Q: What does SCAN give for anatase-type SnO₂?
A: The unit cell volume is 162.6 Å³ and the number of atoms in the cell is 12.

Task: estimate the r2SCAN meta-GGA result for Mg₂FeRh₃S₈ (space group #160).
Answer: unit cell volume (hexagonal axes) 769.4 Å³ and number of atoms in the cell 42

Q: What does DFT (PBEsol) give for Zr₅Ge₃O (space group #193)?
A: The unit cell volume is 303.7 Å³ and the number of atoms in the cell is 18.

Q: What does HSE06 hybrid DFT give for KMgAgTe₂ (space group #119)?
A: The unit cell volume (10 atoms) is 314.1 Å³.